Calculated properties

## LuAlGa$_2$O$_6$ (space group Cm)
DFT (PBEsol) results
unit-cell volume: 235.7 Å³
number of atoms in the cell: 20

## LaSeS (space group Cm)
HSE06 hybrid DFT results
unit-cell volume: 336.1 Å³
number of atoms in the cell: 12

## lithium barium orthosilicate (Li$_2$BaSiO$_4$) (space group I$\bar{4}$2m)
r2SCAN meta-GGA results
unit-cell volume: 197.5 Å³
number of atoms in the cell: 16

## TiS$_5$ (space group Cmcm)
MACE-MPA-0+D3(BJ) (machine-learned potential) results
unit-cell volume: 492.0 Å³
number of formula units Z: 4